First-principles data

compound  space group  method  result
orthorhombic LuCuO3  Pbcm  r²SCAN+U  cell volume (20 atoms) 231.4 Å³
orthorhombic Cs2Li3FeO4  Ibam  r²SCAN+U  cell volume (40 atoms) 600.4 Å³; volume per atom 15.01 Å³
orthorhombic Pb4SnSe2Te3  Imm2  PBEsol  cell volume 620.8 Å³; number of atoms in the cell 20; volume per atom 31.04 Å³
half-Heusler HfCoSb  F-43m  optB88-vdW  cell volume 222.5 Å³; number of atoms in the cell 12